* orthorhombic Gd2Ti3Ge4 (Pnma): r2SCAN electron occupation of the 5d subshell per gadolinium atom 2.3, E_F-referenced center of mass of the occupied Gd 5d partial DOS -2.48 eV, electron occupation of the 4f subshell per gadolinium atom 7.0, E_F-referenced center of mass of the occupied Gd 4f partial DOS -4.98 eV, electron occupation of the 3d subshell per titanium atom 2.9, E_F-referenced center of mass of the occupied Ti 3d partial DOS -1.55 eV
* trigonal CsGeBiBr6 (P312): HISS elastic constant C33 11.44 GPa, elastic constant C44 4.61 GPa, Poisson's ratio (Hill) 0.352, longitudinal sound velocity v_l (polycrystalline) 2.044 km s⁻¹, transverse sound velocity v_t of the polycrystalline aggregate 0.977 km s⁻¹, elastic-constant Debye temperature T_D 94.01 K
* triclinic CaHf7O15 (P1): r2SCAN hole eff. mass (c direction) 1.3 m0, effective hole mass 6° away from the [110] direction 3.3 m0, effective hole mass 4° away from the [1−10] direction 6.5 m0
* monoclinic AgSeO3 (C2/m): r2SCAN+rVV10 slope of E_g versus pressure -46.9 meV/GPa, computed band gap volume deformation potential 1.21 eV, computed direct-gap volume deformation potential a_V 0.51 eV, log-log slope of magnetic moment versus volume -0.04, bulk modulus 25.7 GPa
* YPt2(110) with a Pt2B(0001) overlayer: r2SCAN+rVV10 ideal work of separation (W_sep) 3.30 J/m², shortest distance across the interface 2.51 Å, contact potential difference (CPD) 0.977 eV
* tetragonal ordered In0.25Ga0.5Al0.25P (P-4m2), +1% (001) biaxial strain: r2SCAN+D3(BJ) strain energy 1.729 meV atom⁻¹, mean in-plane stress σ_∥ (positive = tensile) 1.326 GPa
* Fe4Ru5Rh3Sn4 (P-43m): r2SCAN average volume per atom 14.9 Å^3/atom
* rhombohedral ordered Hf0.5Zr0.5N (R-3m), point defect Se_i: r2SCAN (remark: with one N atom pushed out of its site) relaxation volume of one Se interstitial 28.4 Å3